Simulation summary

At the DFT-HSE06 level, Ruddlesden–Popper Ba$_3$O$_7$Zr$_2$ shows a unit cell volume of 382.8 Å³ and a number of atoms in the cell of 24.